Computed values

cubic HfS$_{2}$ (Fd$\bar{3}$m), holes | r²SCAN + spin-orbit coupling (remark: The undoped crystal's own electrons and holes change the coefficient by 10 μV/K or more up to 10¹⁸ per cm³ at 900 K, and the second set's often at heavier doping and lower temperature too. Those values hang on the gap, and on giving electrons and holes the same relaxation time. r2SCAN usually makes a gap too narrow. HSE06 gives these bands a gap of 1.37 eV) | peak τ-scaled power factor σS²/τ at 300 K: 10 ×10¹⁰ W/(m K² s) | peak τ-scaled power factor σS²/τ at 600 K: 32 ×10¹⁰ W/(m K² s) | peak τ-scaled power factor σS²/τ at 900 K: 54 ×10¹⁰ W/(m K² s)
β-SnSe, holes | HSE06 + spin-orbit coupling | peak τ-scaled power factor σS²/τ at 300 K: 14 ×10¹⁰ W/(m K² s) | peak τ-scaled power factor σS²/τ at 600 K: 42 ×10¹⁰ W/(m K² s) | peak τ-scaled power factor σS²/τ at 900 K: 70 ×10¹⁰ W/(m K² s)
tetragonal ErAgS$_{2}$ (I4$_{1}$md), free carriers (electrons) | r²SCAN + spin-orbit coupling | maximum power factor per unit relaxation time (PF/τ) for Seebeck magnitudes ≥ 100 μV/K at 300 K: 2.2 ×10¹⁰ W/(m K² s) | maximum power factor per unit relaxation time (PF/τ) for Seebeck magnitudes ≥ 100 μV/K at 600 K: 6.3 ×10¹⁰ W/(m K² s)
sanbornite (BaSi$_{2}$O$_{5}$), holes | HSE06 + spin-orbit coupling | peak τ-scaled power factor σS²/τ at 300 K: 17 ×10¹⁰ W/(m K² s) | peak τ-scaled power factor σS²/τ at 600 K: 21 ×10¹⁰ W/(m K² s) | peak τ-scaled power factor σS²/τ at 900 K: 20 ×10¹⁰ W/(m K² s)
beta-Ga$_{2}$O$_{3}$, free carriers (electrons) | HSE06 + spin-orbit coupling | peak τ-scaled power factor σS²/τ at 300 K: 2.2 ×10¹⁰ W/(m K² s) | peak τ-scaled power factor σS²/τ at 600 K: 6.0 ×10¹⁰ W/(m K² s) | peak τ-scaled power factor σS²/τ at 900 K: 11 ×10¹⁰ W/(m K² s)
alpha-GeTe (R3m), holes | r²SCAN + spin-orbit coupling (remark: The undoped crystal's own electrons and holes change the coefficient by 10 μV/K or more up to 10¹⁸ per cm³ at 600 K and up to 10¹⁹ at 900 K, and the second set's often at heavier doping and lower temperature too. Those values hang on the gap, and on giving electrons and holes the same relaxation time. r2SCAN usually makes a gap too narrow. HSE06 gives these bands a gap of 0.61 eV) | maximum power factor per unit relaxation time (PF/τ) for Seebeck magnitudes ≥ 100 μV/K at 300 K: 20 ×10¹⁰ W/(m K² s)
weberite-type La$_{3}$NbO$_{7}$ (Pnma), free carriers (electrons) | HSE06 + spin-orbit coupling | peak τ-scaled power factor σS²/τ at 300 K: 13 ×10¹⁰ W/(m K² s) | peak τ-scaled power factor σS²/τ at 600 K: 24 ×10¹⁰ W/(m K² s) | peak τ-scaled power factor σS²/τ at 900 K: 35 ×10¹⁰ W/(m K² s)
cubic CuCo$_{4}$GaS$_{8}$ (F$\bar{4}$3m), free carriers (electrons) | r²SCAN + spin-orbit coupling (remark: The undoped crystal's own electrons and holes change the coefficient by 10 μV/K or more up to 10¹⁸ per cm³ at 600 K and up to 10¹⁹ at 900 K, and the second set's often at heavier doping and lower temperature too. Those values hang on the gap, and on giving electrons and holes the same relaxation time. r2SCAN usually makes a gap too narrow. HSE06 gives these bands a gap of 1.56 eV) | peak τ-scaled power factor σS²/τ at 300 K: 35 ×10¹⁰ W/(m K² s) | peak τ-scaled power factor σS²/τ at 600 K: 82 ×10¹⁰ W/(m K² s) | peak τ-scaled power factor σS²/τ at 900 K: 110 ×10¹⁰ W/(m K² s)